Calculations on BaBi₂Al₂O₇ in R32 with DFT (r2SCAN) yield an n-type DOS effective mass of 3.4 m_e, an effective density of states in the conduction band at room temperature of 1.6e+20 cm⁻³, an energy distance from the lowest conduction band to the next of 1.11 eV, a mh* of 10 m_e, a valence-band density-of-states effective mass of 8.3 m_e and a 300 K effective density of valence-band states NV of 6e+20 cm⁻³. With r2SCAN+rVV10, we obtain for C₆H₈O₄ in P1̄ a second-order elastic constant C11 of 22.9 GPa, a second-order elastic constant C12 of 9.1 GPa, a second-order elastic constant C13 of 6.8 GPa, a second-order elastic constant C22 of 40.9 GPa, a second-order elastic constant C23 of 15.7 GPa and a second-order elastic constant C33 of 28.4 GPa. Calculations on K5OCl in C2/c with r2SCAN+rVV10 yield a size of the Cl NMR quadrupolar coupling CQ of 2.06 MHz and a max. NQR freq. (Cl) of 1.09 MHz. With r2SCAN with spin–orbit coupling, we obtain for conduction-band electrons in BaCu₂F₈ in C2 (remark: The undoped crystal's own electrons and holes change the coefficient by 10 μV/K or more up to 10¹⁹ per cm³ at 900 K, and the second set's often at heavier doping and lower temperature too. Those values hang on the gap, and on giving electrons and holes the same relaxation time. r2SCAN usually makes a gap too narrow. HSE06 gives these bands a gap of 3.42 eV; The electrons are so heavy that they may hop rather than move in bands, which the calculation assumes) a 300 K Seebeck coefficient when doped to 1e+18 carriers per cubic centimeter of -796 μV/K, a 300 K Seebeck coefficient when doped to 1e+19 carriers per cubic centimeter of -597 μV/K, a 300 K Seebeck coefficient when doped to 1e+20 carriers per cubic centimeter of -399 μV/K and a 300 K Seebeck coefficient when doped to 1e+21 carriers per cubic centimeter of -202 μV/K. With r2SCANh, we obtain for Al₂VO₅ in C2/c a magnetic moment of 0.00 μB/atom. With r2SCAN+rVV10 with HSE06 band edges, we obtain for a H interstitial in lanthanum diselenide in P2₁/c (growth conditions most conducive to defect formation) a defect formation energy at mid-gap of 1.71 eV. Calculations on CuNiI4 in C2 with r2SCAN+U+rVV10 yield a N(EF) with SOC of 0.77 per eV per atom. Calculations on substitutional S on the Te site (site 2 of 3) in HfPt₃Se₅Te₃ in P3m1 (1 out of 9) with r2SCAN+D3(BJ) yield a DOS within ~0.4 eV of EF of 0.265 states/eV per atom. With DFT (r2SCAN), we obtain for Na₂Pr₄O₂Cl₉ in P2₁/m (absolute temperature 300 K) a single-grain lattice thermal conductivity κl (a axis, 100 nm grain) of 0.48 W/m-K, an intragranular κ_lat along the b axis (grain size 100 nm) of 0.87 W/m-K and a lattice thermal conductivity along the c axis within a single 100 nm grain of 0.45 W/m-K. Calculations on Si 2p3/2 in Na₂Si₃O₇·H₂O in P2₁/c with hybrid DFT (HSE06) yield a binding energy EB (E_VBM = 0) of 99.16 eV. With DFT (r2SCAN), we obtain for the (001) NdCu₉Sn₄ surface in I4/mcm a surface energy σ of 0.89 J m⁻². With DFT (PBEsol), we obtain for YSc4Hf in Amm2 a lowest ω_opt(Γ) (< 0 if imaginary) of 66.78 cm-1.